| Formula | Symmetry | Theory | Unit cell volume [Å³] | Number of atoms in the cell |
|---|---|---|---|---|
| Hf$_4$C$_3$N | P4/mmm, No. 123 | PET-MAD-S 1.6 (machine-learned potential) | 98.26 | 8 |